{"formula": "Sn4Ga3AuSr2", "sg": "P-4m2", "xc": "r²SCAN", "mean Bader atomic volume of strontium [Å³]": 21.4, "mean Bader atomic volume of gold [Å³]": 28.9, "mean Bader atomic volume of gallium [Å³]": 23.0, "mean Bader atomic volume of tin [Å³]": 29.8}
{"formula": "K5AsS4Br2", "sg": "Amm2", "xc": "r2SCAN+rVV10", "mean Bader atomic volume of potassium [Å³]": 22.0, "mean Bader atomic volume of arsenic [Å³]": 14.5, "mean Bader atomic volume of sulfur [Å³]": 37.2, "mean Bader atomic volume of bromine [Å³]": 44.4}
{"formula": "TiRaO3", "sg": "Pm-3m", "xc": "r²SCAN", "mean Bader atomic volume of radium [Å³]": 22.4, "mean Bader atomic volume of titanium [Å³]": 7.2, "mean Bader atomic volume of oxygen [Å³]": 12.3}
{"formula": "Ga3LaCa", "sg": "Cmcm", "xc": "r²SCAN", "mean Bader atomic volume of calcium [Å³]": 16.2, "mean Bader atomic volume of lanthanum [Å³]": 24.2, "mean Bader atomic volume of gallium [Å³]": 28.0}
{"formula": "Ir2RhNi2", "sg": "P-3m1", "xc": "r²SCAN", "mean Bader atomic volume of nickel [Å³]": 11.0, "mean Bader atomic volume of rhodium [Å³]": 13.1, "mean Bader atomic volume of iridium [Å³]": 14.8}
{"formula": "AuK5O2Br2", "sg": "Pbam", "xc": "r2SCAN+rVV10", "mean Bader atomic volume of potassium [Å³]": 20.6, "mean Bader atomic volume of gold [Å³]": 30.6, "mean Bader atomic volume of oxygen [Å³]": 16.7, "mean Bader atomic volume of bromine [Å³]": 43.3}
{"formula": "molybdic oxide", "sg": "Pc", "xc": "r2SCAN+rVV10", "mean Bader atomic volume of molybdenum [Å³]": 8.9, "mean Bader atomic volume of oxygen [Å³]": 14.2}
{"formula": "Al4Ga3MgBa2", "sg": "P-4m2", "xc": "r²SCAN", "mean Bader atomic volume of barium [Å³]": 26.8, "mean Bader atomic volume of magnesium [Å³]": 8.2, "mean Bader atomic volume of gallium [Å³]": 29.3, "mean Bader atomic volume of aluminum [Å³]": 21.3}
{"formula": "CuPd8La3", "sg": "R3m", "xc": "r²SCAN", "mean Bader atomic volume of lanthanum [Å³]": 20.6, "mean Bader atomic volume of palladium [Å³]": 18.9, "mean Bader atomic volume of copper [Å³]": 17.3}
{"formula": "V2YGe2", "sg": "I4/mmm", "xc": "r²SCAN", "mean Bader atomic volume of yttrium [Å³]": 15.3, "mean Bader atomic volume of vanadium [Å³]": 13.3, "mean Bader atomic volume of germanium [Å³]": 23.0}
{"formula": "CuPt3Ca2Ge4", "sg": "P-4m2", "xc": "r²SCAN", "mean Bader atomic volume of calcium [Å³]": 13.6, "mean Bader atomic volume of platinum [Å³]": 24.9, "mean Bader atomic volume of copper [Å³]": 15.2, "mean Bader atomic volume of germanium [Å³]": 17.0}
{"formula": "Sn3As2P", "sg": "I4/mmm", "xc": "r²SCAN", "mean Bader atomic volume of tin [Å³]": 21.2, "mean Bader atomic volume of arsenic [Å³]": 25.2, "mean Bader atomic volume of phosphorus [Å³]": 24.3}
{"formula": "CoZnO3", "sg": "P-1", "xc": "r2SCAN+U", "mean Bader atomic volume of zinc [Å³]": 8.7, "mean Bader atomic volume of cobalt [Å³]": 6.7, "mean Bader atomic volume of oxygen [Å³]": 10.6}
{"formula": "HgBaCsF6", "sg": "Imma", "xc": "r²SCAN", "mean Bader atomic volume of cesium [Å³]": 38.6, "mean Bader atomic volume of barium [Å³]": 25.0, "mean Bader atomic volume of mercury [Å³]": 16.7, "mean Bader atomic volume of fluorine [Å³]": 17.4}
{"formula": "Ir5Sr2B4", "sg": "Fmmm", "xc": "r²SCAN", "mean Bader atomic volume of strontium [Å³]": 16.1, "mean Bader atomic volume of iridium [Å³]": 18.8, "mean Bader atomic volume of boron [Å³]": 8.2}
{"formula": "SnNpK2Cl8", "sg": "P2/m", "xc": "r2SCAN+U", "mean Bader atomic volume of potassium [Å³]": 21.9, "mean Bader atomic volume of neptunium [Å³]": 18.6, "mean Bader atomic volume of tin [Å³]": 24.0, "mean Bader atomic volume of chlorine [Å³]": 37.0}
{"formula": "AgTeO4", "sg": "P21/c", "xc": "r²SCAN", "mean Bader atomic volume of silver [Å³]": 14.8, "mean Bader atomic volume of tellurium [Å³]": 8.6, "mean Bader atomic volume of oxygen [Å³]": 12.0}
{"formula": "Al4Zn3Ba2Ge", "sg": "P-4m2", "xc": "r²SCAN", "mean Bader atomic volume of barium [Å³]": 26.1, "mean Bader atomic volume of zinc [Å³]": 23.9, "mean Bader atomic volume of aluminum [Å³]": 17.7, "mean Bader atomic volume of germanium [Å³]": 29.2}
{"formula": "RuAg2O4", "sg": "C2/m", "xc": "r²SCAN", "mean Bader atomic volume of silver [Å³]": 16.6, "mean Bader atomic volume of ruthenium [Å³]": 9.9, "mean Bader atomic volume of oxygen [Å³]": 11.3}
{"formula": "CrTl3Sb2Se6", "sg": "C2/m", "xc": "r2SCAN+rVV10", "mean Bader atomic volume of thallium [Å³]": 29.6, "mean Bader atomic volume of chromium [Å³]": 11.3, "mean Bader atomic volume of antimony [Å³]": 22.0, "mean Bader atomic volume of selenium [Å³]": 28.9}
{"formula": "La5AgAl4", "sg": "P4/mmm", "xc": "r²SCAN", "mean Bader atomic volume of lanthanum [Å³]": 25.5, "mean Bader atomic volume of silver [Å³]": 30.3, "mean Bader atomic volume of aluminum [Å³]": 29.9}
{"formula": "Al2GaLa6", "sg": "Immm", "xc": "r²SCAN", "mean Bader atomic volume of lanthanum [Å³]": 31.3, "mean Bader atomic volume of gallium [Å³]": 38.7, "mean Bader atomic volume of aluminum [Å³]": 31.1}
{"formula": "AlRhSc", "sg": "P-62m", "xc": "r²SCAN", "mean Bader atomic volume of scandium [Å³]": 10.9, "mean Bader atomic volume of rhodium [Å³]": 30.1, "mean Bader atomic volume of aluminum [Å³]": 9.9}
{"formula": "Y8C5", "sg": "C2/m", "xc": "r²SCAN", "mean Bader atomic volume of yttrium [Å³]": 20.1, "mean Bader atomic volume of carbon [Å³]": 22.2}
{"formula": "AuPd5Mg4", "sg": "P4/mmm", "xc": "r²SCAN", "mean Bader atomic volume of magnesium [Å³]": 5.5, "mean Bader atomic volume of palladium [Å³]": 23.4, "mean Bader atomic volume of gold [Å³]": 18.7}
{"formula": "PtNiMnNb", "sg": "Pmmm", "xc": "r²SCAN", "mean Bader atomic volume of niobium [Å³]": 13.1, "mean Bader atomic volume of manganese [Å³]": 11.1, "mean Bader atomic volume of nickel [Å³]": 12.3, "mean Bader atomic volume of platinum [Å³]": 19.4}
{"formula": "ZnPd3Ba4", "sg": "Pmm2", "xc": "r²SCAN", "mean Bader atomic volume of barium [Å³]": 31.3, "mean Bader atomic volume of palladium [Å³]": 33.8, "mean Bader atomic volume of zinc [Å³]": 30.1}
{"formula": "Sn2PuI6", "sg": "C2/m", "xc": "r2SCAN+rVV10", "mean Bader atomic volume of plutonium [Å³]": 25.3, "mean Bader atomic volume of tin [Å³]": 25.4, "mean Bader atomic volume of iodine [Å³]": 49.0}
{"formula": "C7H6ClNS", "sg": "P21/c", "xc": "r2SCAN+rVV10", "mean Bader atomic volume of carbon [Å³]": 10.3, "mean Bader atomic volume of hydrogen [Å³]": 5.5, "mean Bader atomic volume of nitrogen [Å³]": 16.2, "mean Bader atomic volume of sulfur [Å³]": 31.1, "mean Bader atomic volume of chlorine [Å³]": 31.5}
{"formula": "Pd5La2", "sg": "Cccm", "xc": "r²SCAN", "mean Bader atomic volume of lanthanum [Å³]": 20.8, "mean Bader atomic volume of palladium [Å³]": 19.8}
{"formula": "Ba3Fe2Ta6O21", "sg": "C2/c", "xc": "r2SCAN+U", "mean Bader atomic volume of barium [Å³]": 24.0, "mean Bader atomic volume of iron [Å³]": 7.7, "mean Bader atomic volume of tantalum [Å³]": 9.1, "mean Bader atomic volume of oxygen [Å³]": 13.8}
{"formula": "Sn5Sc3", "sg": "Fddd", "xc": "r²SCAN", "mean Bader atomic volume of scandium [Å³]": 13.6, "mean Bader atomic volume of tin [Å³]": 31.3}